{"compound": "Cs2Am(AsO4)2", "space_group": "I41/amd", "method": "r2SCAN meta-GGA", "magnetic moment [μB/atom]": 0.38}